{"compound": "NaCu2SnF8", "space_group": "Cmmm", "method": "DFT (r2SCAN)", "E_above_hull [meV/atom]": 78, "E_coh per atom [eV per atom]": 3.87, "DOS at the Fermi level [per eV per atom]": 0.31, "γ_bare [mJ/(mol K²)]": 8.8, "density ρ [g cm⁻³]": 4.40, "energy of formation including the spin-orbit interaction [eV per atom]": -2.272}